Within derived from AMSET without the carriers' screening of phonons (r2SCAN's bands fitted to HSE06's, with spin-orbit coupling), and from the phonons' Boltzmann equation (r2SCAN+rVV10), chalcopyrite SnMgSb₂ (temperature: 300) is found to have a peak n-type ZT at 600 K with the lattice thermal conductivity scaled from 300 K of 0.63.